First-principles data

| crystal | space group | system | method | remark | result |
|---|---|---|---|---|---|
| YCuS2 | Pnma, No. 62 | - | r²SCAN + spin-orbit coupling | - | ratio of a-axis electrical conductivity to relaxation time at 900 K without doping 2.5e-05 ×10¹⁸ per Ω m s; intrinsic σ/τ along b at 900 K 0.00020 ×10¹⁸ per Ω m s; σcc/τ at zero doping and T = 900 K 4.8e-05 ×10¹⁸ per Ω m s |
| RuLiO3 | Pmmm, No. 47 | - | DFT (PBEsol) | - | V/N 11.2 A^3/atom |
| C10H6CrO5 | P-1, No. 2 | - | r²SCAN+rVV10 | - | ratio of bulk modulus to shear modulus 2.84; longitudinal elastic wave velocity (vl) 3.19 km/s; transverse sound velocity 1.56 km/s; vm 1.76 km/s; ΘD 238 K; minimum lattice thermal conductivity κ_min 0.73 W m-1 K-1 |
| NiPdS4 | C2/c, No. 15 | for T = 300 K | r²SCAN+rVV10 | - | 50% quantile of the κL-weighted phonon frequency distribution for a 100 nm grain size 73 cm-1; 90% quantile of the κL-weighted phonon frequency distribution for a 100 nm grain size 167 cm-1 |
| YNi2Al2Si | P6/mmm, No. 191 | - | r2SCAN meta-GGA | - | V/N 15.0 A^3/atom |
| KAgS | Pnma | - | r²SCAN+rVV10 | - | hull distance 18 meV atom⁻¹; cohesive energy Ec 3.16 eV/atom; volumetric mass density 3.25 g/cm^3 |
| Mn3Fe4 | I4/mmm | - | r²SCAN+DMFT at 600 K with a fixed double counting | - | percentage of magnetic-ion-derived states at the poorer edge of the DMFT gap Eg, reported as 0 if Eg is zero or set by a wide band 0.00 % |
| La5AlSe4 | I4/m, No. 87 | - | r²SCAN+rVV10 | - | wavelength at the reflectance minimum 400 nm; reflectance at the dip 19 % |
| CClN | Pmmn, No. 59 | constrained to the CBrN lattice | HSE06+D3 | - | CBM effective mass 0.75 mₑ |
| Ti6C2N | P4_2/mnm, No. 136 | - | r2SCAN meta-GGA | - | shear modulus 123 GPa; Young's modulus of elasticity 307 GPa; Poisson's ratio ν 0.25; volumetric mass density 4.68 g/cm^3; incompressibility K 202 GPa; universal anisotropy index (5G_V/GR + KV/KR − 6) 0.19 |
| TaAlB | Cmcm, No. 63 | (001)-oriented surface, 6.2-Å-thick slab | HISS | - | near-Fermi-level density of states (DOS, window half-width ≈ 0.2 eV) 0.303 states/eV per atom |
| V11Ir | Immm | - | r2SCAN meta-GGA | - | vanadium 3d occupation number per atom 4.0; vanadium 3d band centre (filled states only, Fermi level at zero) -1.40 eV; iridium 5d occupation number per atom 7.9; iridium 5d band centre (filled states only, Fermi level at zero) -3.92 eV |
| Bi4Te2Se | P-3m1 | - | r²SCAN+D4 | - | V/N 38.8 A^3/atom |
| TiFeAl | I4mm | - | r2SCAN meta-GGA | - | maximum on-site magnetic moment 1.84 μB; μ0M 0.00 T; modulus of the electron spin polarization P(EF) 0.00 %; energy by which FM order is favored over the best competing order -35 meV per magnetic atom |
| Ir2Si contact on 6H-SiC (000-1) | - | - | r²SCAN with HSE06 band edges | this method failed its lab check | Schottky barrier height for electrons 1.16 eV; Schottky barrier height for holes 1.75 eV |
| InMgSb | R3m, No. 160 | (0001) in-plane biaxial strain of -1.2% | r2SCAN meta-GGA | - | V/N 27.4 A^3/atom |
| ZnAu2SiTe4 | I-42m, No. 121 | - | r2SCAN meta-GGA | - | formation energy -0.13 eV/atom |
| potassium borohydride | R-3m, No. 166 | - | r2SCAN meta-GGA | - | effective hole mass parallel to the ab plane 4.4 mₑ; hole mass parallel to the c-axis 6.6 mₑ |
| Co2HfSi2 | I4/mmm, No. 139 | (110) in-plane biaxial strain of +1% | r2SCAN meta-GGA | - | V/N 13.3 A^3/atom |
| Cu2CdSi0.625Ge0.375S4 | Pmn21 | random alloy | r2SCAN meta-GGA | - | average silicon–sulfur nearest-neighbour (NN) separation 2.15 angstrom; average germanium–sulfur nearest-neighbour (NN) separation 2.24 angstrom |
| ScZr2Ag | Cm, No. 8 | - | r2SCAN meta-GGA | - | interband imaginary permittivity ε″ at 0.5 eV 77; interband imaginary permittivity ε″ at 0.75 eV 50; interband imaginary permittivity ε″ at 1 eV 48; interband imaginary permittivity ε″ at 1.25 eV 34; interband imaginary permittivity ε″ at 1.5 eV 31; interband imaginary permittivity ε″ at 2 eV 24 |
| RbGeB3O7 | Pna21 | - | r2SCAN meta-GGA | signs depend on the cell's orientation | linear electro-optic coefficient r33 1.49 pm/V; linear electro-optic coefficient r23 -1.08 pm/V; linear electro-optic coefficient r51 -0.81 pm/V; linear electro-optic coefficient r42 -0.67 pm/V; linear electro-optic coefficient r13 -0.58 pm/V |
| Sr3PtO4 | I4/mmm, No. 139 | - | MACE-MPA-0 (machine-learned potential) | - | V/N 16.3 A^3/atom |
| Ra(H2S)(SH)2 | Pmc2_1, No. 26 | - | r²SCAN+rVV10 | - | CBM effective mass 0.55 mₑ |